| Crystal | Symmetry | Case | Functional | Result | expt. |
|---|---|---|---|---|---|
| L1₁-ordered CuPt | - | biaxially strained by +2% in the (0001) plane | PET-MAD-S 1.6 (machine-learned potential) | lowest Γ-point phonon frequency excluding acoustic modes (imaginary reported as negative) 126.1 1/cm | - |
| Ir4Ni4Ge3Si5 | Pm | - | MACE-MPA-0 (machine-learned potential) | lowest Γ-point phonon frequency excluding acoustic modes (imaginary reported as negative) 70.57 1/cm | - |
| YInN2 | P3m1 | - | DFT-PBEsol | lowest Γ-point phonon frequency excluding acoustic modes (imaginary reported as negative) 104.0 1/cm | - |
| C₂Mo₂NTa | P-3m1, no. 164 | - | DFT-r2SCAN | lowest Γ-point phonon frequency excluding acoustic modes (imaginary reported as negative) 70.30 1/cm | - |
| CaO₆SrTi₂ | P4mm, no. 99 | - | DFT-PBE | lowest Γ-point phonon frequency excluding acoustic modes (imaginary reported as negative) 44.11 1/cm; ε∞ (isotropic average) 5.713; mean long-wavelength refractive index 2.390; birefringence (ne − no) -0.137 | - |
| rock-salt CHf | - | uniaxial strain ∥ [001]: -3% | PET-OMAD-S (machine-learned potential) | lowest Γ-point phonon frequency excluding acoustic modes (imaginary reported as negative) 380.0 1/cm | - |
| 3C-CSi | F-43m, no. 216 | uniaxial strain ∥ [001]: -3% | DFT-PBEsol | lowest Γ-point phonon frequency excluding acoustic modes (imaginary reported as negative) 792.5 1/cm | - |
| Cu₂O₇V₂ | C2/m, no. 12 | - | PET-OMat-S (machine-learned potential) | lowest Γ-point phonon frequency excluding acoustic modes (imaginary reported as negative) 35.48 1/cm | - |
| B₂NP | P3m1, no. 156 | - | PET-OMAD-S (machine-learned potential) | lowest Γ-point phonon frequency excluding acoustic modes (imaginary reported as negative) 265.2 1/cm | - |
| AlAs₂In₂P | I-4m2, no. 119 | - | SevenNet-0 (machine-learned potential) | lowest Γ-point phonon frequency excluding acoustic modes (imaginary reported as negative) 68.09 1/cm | - |
| AlAsNY | P3m1, no. 156 | - | DFT-PBEsol | lowest Γ-point phonon frequency excluding acoustic modes (imaginary reported as negative) 113.7 1/cm | - |
| GeMoSiW | P3m1, no. 156 | - | PET-MAD-S 1.6 (machine-learned potential) | lowest Γ-point phonon frequency excluding acoustic modes (imaginary reported as negative) 176.6 1/cm | - |
| Ni3Si | Pm-3m | -1.6% uniaxial strain along [111] | GFN1-xTB (tight binding) | lowest Γ-point phonon frequency excluding acoustic modes (imaginary reported as negative) -51.02 1/cm | - |
| antifluorite Mg₂Pb | - | biaxially strained by -1.5% in the (001) plane | DFT-PBE | lowest Γ-point phonon frequency excluding acoustic modes (imaginary reported as negative) 169.5 1/cm | - |
| beta-Sn | I41/amd | - | DFT-r2SCAN | lowest Γ-point phonon frequency excluding acoustic modes (imaginary reported as negative) 49.25 1/cm | - |
| PtSe₂ | - | 2D slab | PET-OMAD-S+D3(BJ) (machine-learned potential) | lowest Γ-point phonon frequency excluding acoustic modes (imaginary reported as negative) 179.0 1/cm | - |
| α-Ti | P6₃/mmc, no. 194 | 12 GPa | GFN1-xTB (tight binding) | lowest Γ-point phonon frequency excluding acoustic modes (imaginary reported as negative) 157.8 1/cm | - |
| Ca2NCl | R-3m | on the lattice of Sr2NCl | vdW-DF2 | lowest Γ-point phonon frequency excluding acoustic modes (imaginary reported as negative) 56.04 1/cm | - |
| BeS₂Zn | P-4m2, no. 115 | - | SCAN | lowest Γ-point phonon frequency excluding acoustic modes (imaginary reported as negative) 149.1 1/cm | - |
| FeMnNi₆ | Fm-3m, no. 225 | - | MACE-MPA-0 (machine-learned potential) | lowest Γ-point phonon frequency excluding acoustic modes (imaginary reported as negative) 137.0 1/cm | - |
| HfZrCSi | P4/mmm | - | SevenNet-0 (machine-learned potential) | lowest Γ-point phonon frequency excluding acoustic modes (imaginary reported as negative) -169.7 1/cm | - |
| CaC2-type BaO₂ | - | biaxially strained by -1.2% in the (001) plane | SevenNet-0 (machine-learned potential) | lowest Γ-point phonon frequency excluding acoustic modes (imaginary reported as negative) 157.1 1/cm | - |
| AlAu₂Cu | I-4m2, no. 119 | - | DFT-r2SCAN | lowest Γ-point phonon frequency excluding acoustic modes (imaginary reported as negative) 79.24 1/cm | - |
| O₃PbZr | P4mm, no. 99 | at the lattice parameters of PbTiO₃ | DFT (LDA) | lowest Γ-point phonon frequency excluding acoustic modes (imaginary reported as negative) 42.98 1/cm | - |
| RbLuSe2 | R-3m | - | DFT-PBEsol | lowest Γ-point phonon frequency excluding acoustic modes (imaginary reported as negative) 67.65 1/cm; mean κ_lat (T = 300 K) 2.918 W/m·K; κ_lat ⊥ c at 300 K 3.387 W/m·K; κL,c(300 K) 1.980 W/m·K; orientation-averaged phonon thermal conductivity at 300 K for isotopically pure material 2.950 W/m·K | - |
| β-brass (CuZn) | Pm-3m, no. 221 | biaxially strained by +2% in the (111) plane | DFT-PBEsol | lowest Γ-point phonon frequency excluding acoustic modes (imaginary reported as negative) 186.8 1/cm | - |
| MoN₂Ti | P-6m2, no. 187 | - | PET-OMat-S (machine-learned potential) | lowest Γ-point phonon frequency excluding acoustic modes (imaginary reported as negative) 238.2 1/cm | - |
| hcp Hf | - | - | DFT-PBE | lowest Γ-point phonon frequency excluding acoustic modes (imaginary reported as negative) 81.68 1/cm | - |
| Mg2SiO4 | Fd-3m | at 2.5 GPa | DFT-PBEsol | lowest Γ-point phonon frequency excluding acoustic modes (imaginary reported as negative) 205.5 1/cm; mean κ_lat (T = 300 K) 35.80 W/m·K; orientation-averaged phonon thermal conductivity at 300 K for isotopically pure material 36.98 W/m·K | Mg2SiO4 (forsterite, Pnma) at ambient pressure: thermal conductivity = 5.03 W/(m K) (293 K) |
| KLiSe | P4/nmm, no. 129 | - | r2SCAN+D3(BJ) | lowest Γ-point phonon frequency excluding acoustic modes (imaginary reported as negative) 94.25 1/cm; ε∞ (isotropic average) 3.727; mean long-wavelength refractive index 1.931; birefringence (ne − no) -0.042 | - |
| Ge₃N₈Si₃ | C2, no. 5 | - | SevenNet-0 (machine-learned potential) | lowest Γ-point phonon frequency excluding acoustic modes (imaginary reported as negative) 170.2 1/cm | - |
| TiTaVAl5 | P4/mmm | - | PET-OMAD-S (machine-learned potential) | lowest Γ-point phonon frequency excluding acoustic modes (imaginary reported as negative) 139.4 1/cm | - |